Calculated properties

With r2SCAN meta-GGA, we obtain for the Y-Cu-Au compound Y6Cu5Au (Cmmm) a mean Bader charge (Y) of 1.55 e, a mean Bader charge (Cu) of -1.46 e and a mean Bader charge (Au) of -2.00 e. Calculations on the lutetium rhodium germanide LuRhGe (Pnma) with r2SCAN meta-GGA yield a mean Bader charge (Lu) of 1.65 e, a mean Bader charge (Rh) of -1.10 e and a mean Bader charge (Ge) of -0.55 e. With r2SCAN+U, we obtain for Co2P5O16 (P2/c) a mean Bader charge (Co) of 1.75 e, a mean Bader charge (P) of 3.89 e and a mean Bader charge (O) of -1.43 e. Calculations on Ba2FeSe3 (Pnma) with r2SCAN+rVV10 yield a mean Bader charge (Ba) of 1.44 e, a mean Bader charge (Fe) of 0.84 e and a mean Bader charge (Se) of -1.24 e. With r2SCAN+U+rVV10, we obtain for MnBr2·4H2O (P21/c) a mean Bader charge (Mn) of 1.54 e, a mean Bader charge (O) of -1.26 e, a mean Bader charge (H) of 0.62 e and a mean Bader charge (Br) of -0.72 e. Calculations on the rubidium tantalum molybdenum oxide RbTaMoO6 (Imma) with r2SCAN meta-GGA yield a mean Bader charge (Rb) of 0.93 e, a mean Bader charge (Ta) of 3.06 e, a mean Bader charge (Mo) of 2.94 e and a mean Bader charge (O) of -1.15 e. With r2SCAN meta-GGA, we obtain for the V-Rh-Zn compound VRh3Zn2 (Cmmm) a mean Bader charge (V) of 1.30 e, a mean Bader charge (Rh) of -0.70 e and a mean Bader charge (Zn) of 0.40 e. Calculations on the barium zinc neptunium oxide Ba3Zn2NpO9 (P-3m1) with r2SCAN meta-GGA yield a mean Bader charge (Ba) of 1.60 e, a mean Bader charge (Zn) of 1.40 e, a mean Bader charge (Np) of 2.82 e and a mean Bader charge (O) of -1.16 e. With r2SCAN meta-GGA, we obtain for ordered CaZr0.5Ti0.5SiO5 (P-1) a mean Bader charge (Ca) of 1.64 e, a mean Bader charge (Zr) of 2.74 e, a mean Bader charge (Ti) of 2.39 e, a mean Bader charge (Si) of 3.31 e and a mean Bader charge (O) of -1.50 e. Calculations on TlCoCl4 (P-1) with r2SCAN+U+rVV10 yield a mean Bader charge (Tl) of 0.81 e, a mean Bader charge (Co) of 1.39 e and a mean Bader charge (Cl) of -0.55 e. Calculations on C18H10N4O4Zn (P-1) with r2SCAN+rVV10 yield a mean Bader charge (Zn) of 1.34 e, a mean Bader charge (C) of 0.43 e, a mean Bader charge (O) of -1.26 e, a mean Bader charge (N) of -1.30 e and a mean Bader charge (H) of 0.11 e. Calculations on C15H13MnNO5 (P-1) with r2SCAN+rVV10 yield a mean Bader charge (N) of -0.73 e, a mean Bader charge (H) of 0.07 e, a mean Bader charge (Mn) of 1.63 e, a mean Bader charge (C) of 0.27 e and a mean Bader charge (O) of -1.18 e. With r2SCAN meta-GGA, we obtain for the Ba-Pd-Ga-Sn compound Ba2PdGa3Sn4 (P-4m2) a mean Bader charge (Ba) of 1.27 e, a mean Bader charge (Pd) of -0.79 e, a mean Bader charge (Ga) of -0.24 e and a mean Bader charge (Sn) of -0.26 e. Calculations on CrHfTe4 (P2/m) with r2SCAN+rVV10 yield a mean Bader charge (Cr) of 0.98 e, a mean Bader charge (Hf) of 1.77 e and a mean Bader charge (Te) of -0.69 e. With r2SCAN+U, we obtain for TlPu2F8 (C2/m) a mean Bader charge (Tl) of 0.92 e, a mean Bader charge (Pu) of 2.62 e and a mean Bader charge (F) of -0.77 e. Calculations on the La-Au-Al compound La2AuAl (P2_1/m) with r2SCAN meta-GGA yield a mean Bader charge (La) of 1.23 e, a mean Bader charge (Au) of -2.32 e and a mean Bader charge (Al) of -0.14 e. Calculations on C8H10O4 (P-1) with r2SCAN+rVV10 yield a mean Bader charge (C) of 0.49 e, a mean Bader charge (H) of 0.09 e and a mean Bader charge (O) of -1.19 e. Calculations on the magnesium tin oxide MgSnO3 (I4/mcm) with r2SCAN meta-GGA yield a mean Bader charge (Mg) of 1.78 e, a mean Bader charge (Sn) of 2.63 e and a mean Bader charge (O) of -1.47 e. Calculations on the Sr-Ca-Ag compound Sr2Ca2Ag (I4_1/amd) with r2SCAN meta-GGA yield a mean Bader charge (Sr) of 0.98 e, a mean Bader charge (Ca) of 0.19 e and a mean Bader charge (Ag) of -2.34 e. Calculations on the La-Pd-Cu compound La2PdCu2 (C2/m) with r2SCAN meta-GGA yield a mean Bader charge (La) of 1.37 e, a mean Bader charge (Pd) of -1.16 e and a mean Bader charge (Cu) of -0.79 e. With r2SCAN meta-GGA, we obtain for the Sc-Ni-Pt compound Sc3NiPt2 (P-3m1) a mean Bader charge (Sc) of 1.63 e, a mean Bader charge (Ni) of -1.02 e and a mean Bader charge (Pt) of -1.93 e. With r2SCAN meta-GGA, we obtain for the Mg-Cu compound MgCu4 (I4/m) a mean Bader charge (Mg) of 1.59 e and a mean Bader charge (Cu) of -0.40 e. Calculations on the francium vanadium telluride FrVTe2 (C2/c) with r2SCAN+rVV10 yield a mean Bader charge (Fr) of 0.79 e, a mean Bader charge (V) of 1.13 e and a mean Bader charge (Te) of -0.96 e. With r2SCAN meta-GGA, we obtain for the potassium lanthanum titanium oxide KLaTi2O6 (C2/c) a mean Bader charge (K) of 0.86 e, a mean Bader charge (La) of 2.20 e, a mean Bader charge (Ti) of 2.23 e and a mean Bader charge (O) of -1.25 e. Calculations on C17H13ClFNO3 (P-1) with r2SCAN+rVV10 yield a mean Bader charge (C) of 0.28 e, a mean Bader charge (O) of -1.18 e, a mean Bader charge (N) of -1.31 e, a mean Bader charge (Cl) of -0.22 e and a mean Bader charge (F) of -0.69 e. With r2SCAN meta-GGA, we obtain for V2CrCoIr2Al2 (P-4m2) a mean Bader charge (V) of 1.12 e, a mean Bader charge (Cr) of 0.21 e, a mean Bader charge (Co) of -0.54 e, a mean Bader charge (Ir) of -2.96 e and a mean Bader charge (Al) of 2.01 e. Calculations on the strontium gallium germanide SrGaGe2 (P-3m1) with r2SCAN meta-GGA yield a mean Bader charge (Sr) of 1.37 e, a mean Bader charge (Ga) of 0.31 e and a mean Bader charge (Ge) of -0.84 e. Calculations on BaMnO(BO3) (Pnma) with r2SCAN+U yield a mean Bader charge (Ba) of 1.62 e, a mean Bader charge (Mn) of 1.83 e, a mean Bader charge (B) of 2.40 e and a mean Bader charge (O) of -1.46 e. With r2SCAN+rVV10, we obtain for the sodium mercury fluoride NaHg2F8 (C2/m) a mean Bader charge (Na) of 0.91 e, a mean Bader charge (Hg) of 1.76 e and a mean Bader charge (F) of -0.55 e. With r2SCAN meta-GGA, we obtain for the Zr-In compound Zr3In (I4/mmm) a mean Bader charge (Zr) of 0.47 e and a mean Bader charge (In) of -1.41 e. Calculations on Mg2Pd3In5 (Cmc21) with r2SCAN meta-GGA yield a mean Bader charge (Mg) of 1.55 e, a mean Bader charge (Pd) of -1.26 e and a mean Bader charge (In) of 0.14 e. Calculations on the Ca-Cu-Zn compound Ca2CuZn (Amm2) with r2SCAN meta-GGA yield a mean Bader charge (Ca) of 1.30 e, a mean Bader charge (Cu) of -1.37 e and a mean Bader charge (Zn) of -1.23 e.